Calculated properties

Formula & Space group & Method & Result \\
\hline
VTiHfTe$_{6}$ & P3m1 & r²SCAN+D3(BJ) & cell volume V (9 atoms) 248.8 Å³ \\
NiPd$_{3}$Mn$_{4}$ & P4/mmm & HSE06 hybrid DFT & cell volume V 119.3 Å³; number of formula units Z 1; volume per atom 14.91 Å³ \\
Ni$_{4}$CdZnO$_{8}$ & F$\bar{4}$3m & DFT-LDA & cell volume V 555.5 Å³; number of formula units Z 4 \\
Al$_{2}$ZnSc$_{3}$ & P4/mmm & r²SCAN+D3(BJ)+SOC & cell volume V 111.5 Å³; number of formula units Z 1 \\
InCu$_{2}$LuO$_{4}$ & P$\bar{6}$m2 & r2SCAN meta-GGA & cell volume V (16 atoms) 225.3 Å³ \\
Mg2Pd4Ag3 & C2/m & r2SCAN meta-GGA & cell volume V (18 atoms) 288.4 Å³ \\
Ru$_{2}$Mo$_{2}$W & Fmm2 & r²SCAN+rVV10 & cell volume V 301.0 Å³; number of atoms in the cell 20 \\
Sc$_{8}$CsSi$_{2}$Te$_{8}$ & P2/m & r²SCAN+rVV10 & cell volume V 556.9 Å³; number of atoms in the cell 19; volume per atom 29.31 Å³ \\
MgAu2SiS2Se2 & C2 & MS0 & cell volume V 392.8 Å³; number of formula units Z 2 \\
Sc3SiTe2 & C2/m & r²SCAN+SOC & cell volume V (Z = 2) 287.1 Å³ \\
Na4Pd2O & I4/mmm & r2SCAN meta-GGA & cell volume V 675.4 Å³; number of atoms in the cell 42 \\
WTl$_{4}$O$_{5}$ & P2$_{1}$ & r2SCAN meta-GGA & cell volume V 496.4 Å³; number of formula units Z 2; volume per atom 24.82 Å³ \\